Computed values

compound; space group; functional; cell volume [Å³]; number of atoms in the cell; volume per atom [Å³]
Li2Al2SeTe3; C2, no. 5; HSE; 449.8; 16; 28.12